DFT results

monoclinic BeZnCd4S6 in Cm, No. 8 by DFT-PBEsol => volume of the conventional unit cell 517.3 Å³, number of formula units Z 2